Within DFT (r2SCAN), monoclinic V4Nb2C3P3 (#15) is found to have a L* (CIELAB colour) of 77, a CIE a* of 0.00, a CIE 1976 b* coordinate of 4 and a C*ab of 4.

The point defect Cr_Mg (4-fold site) in orthorhombic Mg2SiO4 (#36) (1/12 substitution) was studied in r2SCAN+rVV10, where its theoretical maximum gap around the Fermi energy equals 2.357 eV and its theoretical E_gap (HOMO-LUMO) equals 2.357 eV. Experiment gives undoped Mg2SiO4 (forsterite, Pnma) an optical gap of 7.5 eV (single crystal, onset of absorption, possibly excitonic, band gap may be higher, optical transmission).

TiSb2(112) deposited on Mg2PN3(100) was studied in r2SCAN+rVV10 with HSE06 band edges (remark: this method failed a lab check: a barrier's change between two metals on one substrate), where its barrier height ΦBn equals 2.66 eV and its barrier height ΦBp equals 2.49 eV.

Within hybrid DFT (HSE06), the point defect O_i in Hf33.33O66.67 glass (mean value for the sites sampled) (remark: this method missed its lab check; a learned potential made the glass) is found to have a vertical CTL (+1 → 0) vs. VBM of 2.68 eV, an energy separation from the vertical +1 → 0 level up to the conduction band edge of 2.98 eV, a vertical CTL (-1 → -2) vs. VBM of 3.25 eV, an energy separation from the vertical -1 → -2 level up to the conduction band edge of 2.36 eV, a vertical CTL (-2 → -1) vs. VBM of 0.29 eV and an energy separation from the vertical -2 → -1 level up to the conduction band edge of 5.37 eV.

Within r2SCAN shifted to the HSE06 gap+SOC, monoclinic NpLaO5 (#15) is found to have a RI at 589 nm (3° from the c axis) of 2.10, a refractive index (589 nm, nearly ⊥ bc plane) of 2.15 and a refractive index nb at 589 nm of 2.23.

Within r2SCAN+rVV10, the Si-terminated A15-structured V3Si(111)–CuZn(110) interface is found to have a separation work of 3.29 J/m², an adhesion work (no more than twice the surface energy of the metal) of 3.23 J/m², a contact angle of 0 deg and an interface spacing of 1.47 angstrom.

The (001) surface plane of orthorhombic InHg2CsSe4 (#23) (13.8 Å thick film) was studied in DFT-PBEsol, where its surface electron affinity (EA) equals 4.11 eV.

Cu2B2Se3S (C2) (at 300 K) was studied in DFT (r2SCAN), where its phonon frequency below which 50% of the heat is carried for a grain size of 100 nm equals 61 1/cm and its phonon frequency below which 90% of the heat is carried for a grain size of 100 nm equals 156 1/cm.

Within hybrid DFT (HSE06), the (100) surface plane of chondrodite (Mg5Si2O8F2) (terminated by Mg over F, from the bulk band edges) is found to have a valence band maximum below the vacuum level of 7.29 eV.

The 119Sn Mössbauer resonance in monoclinic Sn3Ti4Hf2C3 (#15) was studied in DFT (r2SCAN), where its average isomer shift relative to CaSnO3 or SnO2 equals 2.02 mm/s.

Sn3Ge5 (P-4m2) (+1.5% biaxial strain in the (110) plane) was studied in DFT (r2SCAN), where its lowest zone-centre optic mode frequency (negative when imaginary) equals 52.95 1/cm.

Within r2SCAN+U+rVV10, Rb2CrBr6 (Fm-3m) is found to have a magnetization M of 0.00 Bohr magnetons per atom.